compound; space group; method; result
CoFeNb2Te4; P3m1, No. 156; r2SCAN; "cell volume 201.6 Å³; number of atoms in the cell 8; volume per atom 25.20 Å³"
β-indium monoselenide; -; r2SCAN+rVV10; cell volume (Z = 4) 236.6 Å³